InZn₄Pt₅ in P4/mmm
functional: r2SCAN
shortest Pt–Zn distance: 2.65 Å
shortest Pt–In distance: 2.86 Å

cobalt dioxide in C2/m
functional: r2SCAN+U+rVV10
m*e (∥ layers): 2.8 mₑ
electron DOS effective mass: 6.6 mₑ
effective density of states for electrons at room temperature: 4.2e+20 cm⁻³
energy separation to the next conduction band of the same spin: 0.03 eV
hole effective mass mp*: 2.0 mₑ
in-plane mh*: 2.4 mₑ

sodium hexafluorotitanate in P321
functional: r2SCAN shifted to the HSE06 gap
absorption threshold for vertical transitions at α = 1 μm⁻¹: 7.26 eV
calculated blueshift of the absorption onset from the bandgap: 0.05 eV
absorption threshold for vertical transitions at α = 10 μm⁻¹: 7.34 eV
linear absorption coefficient (direct transitions, 589 nm): 0.00 per μm
theoretical maximum power conversion efficiency of a 0.5 μm thick solar cell from direct absorption: 0.0 %

Bi₈Rh₅ in C2/m, (301) surface
functional: r2SCAN+rVV10
γ_surf: 0.7 J m⁻²

Mg4HgS5 in R3m, interstitial S
functional: r2SCAN with HSE06 band edges
ZPL energy for electron capture by the +2 charge state: 1.61 eV
relaxation energy E_rel (electron capture, initial charge +2): 1.06 eV
average phonon energy ⟨ħω⟩ for electron trapping at a defect of charge +2: 22 meV
lower bound to the Huang-Rhys S factor for electron capture at a centre in charge state +2: 47.9
classical electron capture barrier for charge state +2: 0.07 eV

C₁₄H₂₄Cu₂O₁₈ in P1̄
functional: r2SCAN+rVV10
pressure coefficient of the band gap dE_g/dP: 68.0 meV/GPa
calculated ∂Eg/∂(ln V): -1.46 eV
calculated aV (lowest direct gap): -1.35 eV
bulk modulus B: 21.5 GPa

Al₅AgSe₈ in P4̄2m
functional: r2SCAN+rVV10
E(VB) − E(VB−1): 0.00 eV

TcHICl₆ in P1
functional: r2SCAN+rVV10
H NQCC (absolute value): 0.072 MHz
highest-frequency H NQR line: 0.057 MHz
main component Vzz of the EFG tensor at I: 189 ×10²¹ V/m²
asymmetry parameter η of the I EFG tensor: 0.01
I NQCC (absolute value): 3142 MHz
highest-frequency I NQR line: 943 MHz

NaFeCrF6 in P321
functional: r2SCAN+U
saturation magnetization: 0.52 T

body-centered cubic V(100)/orthorhombic NdRhO₃(001)
functional: r2SCAN+rVV10
remark: this method failed a lab check: work of separation
work of separation per unit area: 5.35 J m⁻²

CoSrN₃ in C2/m
functional: r2SCAN
average self-force constant of Sr: 94 N/m
average self-force constant of Co: 406 N/m
average self-force constant of N: 464 N/m

GaZn₃ScSe₆ in R3m
functional: TPSSh
calculated direct band gap: 0.263 eV

Heusler AlMnIr₂
functional: r2SCAN
unscreened Drude plasma frequency ħω_p: 4.55 eV
lowest plasmon frequency: 20.19 eV
fraction of incident sunlight absorbed by an opaque specimen: 48 %
T_vis of a 10 nm film: 23 %
average interband ε₂ between 800 and 2500 nm: 19

iodine pentafluoride in Cmc2₁, under an applied pressure of 1 GPa
functional: G0W0+BSE
binding energy of the first direct exciton: 2.561 eV
first bright exciton energy EX: 6.119 eV
BSE refractive index at 589 nm: 1.533

AlInZnO₄ in Cmcm
functional: r2SCAN
magnetic moment: 0.0 μB per atom

In₆GdLa in P4/mmm
functional: r2SCAN
plasma frequency: 5.16 eV
r.m.s. Fermi speed: 7.30 ×10⁵ m/s
figure of merit ρ0λ: 14.7 ×10⁻¹⁶ Ω m²
minimum plasma frequency: 5.14 eV
largest principal value of ωp: 5.20 eV
best-axis ρλ: 14.6 ×10⁻¹⁶ Ω m²

Sc₂FeS₄ in Fd3̄m, (110) surface, outermost layer half a plane of ScS₂, subsurface FeScS₂
functional: r2SCAN
γ_surf: 0.8 J m⁻²

ReCaO₄Cl in C2/m
functional: HSE06
calculated bandgap: 4.2 eV

trirutile iron tellurate, V_O×, O-rich chemical potentials, position 8j, (x, y, z) = (0.31, 0.31, 0.34)
functional: r2SCAN+U
E_f: 2.9 eV

Ti₂CN in R3̄m
functional: r2SCAN
phonon-limited resistivity at room temperature along the most conductive direction (r2SCAN): 12.73 micro-ohm cm
ρ_max/ρ_min over crystal directions in r2SCAN: 1.06
ρph(77 K) from Ziman's formula with r2SCAN: 0.59 micro-ohm cm
r2SCAN phonon-limited TCR at room temperature: 0.498 % per K
Drude mean free time of electrons at room temperature from the r2SCAN functional: 9.4 fs
unscreened plasma frequency ωp from the r²SCAN functional: 6.33 eV

rutile-like manganese dicyanamide
functional: r2SCAN and HSE06
total (electronic + ionic) dielectric constant: 5

Na₅GeAs₃ in P2₁/c
functional: r2SCAN
4s-projected electron count per Ge site in the occupied bands: 1.3
occupied Ge 4s band centre relative to the VBM: -8.94 eV
4p-projected electron count per Ge site in the occupied bands: 2.5
4s-projected electron count per As site in the occupied bands: 1.7
occupied As 4s band centre relative to the VBM: -9.67 eV
4p-projected electron count per As site in the occupied bands: 4.3

GaCo₃Nd₃ in Cmcm
functional: r2SCAN
closest Co–Co contact distance: 2.31 Å
shortest Co–Ga distance: 2.50 Å
shortest Nd–Co distance: 2.87 Å

CrYSbO₆ in P3̄1c
functional: r2SCAN+U
average Bader volume of Y: 12.8 Å3
average Bader volume of Cr: 6.7 Å3
average Bader volume of Sb: 8.9 Å3
average Bader volume of O: 13.6 Å3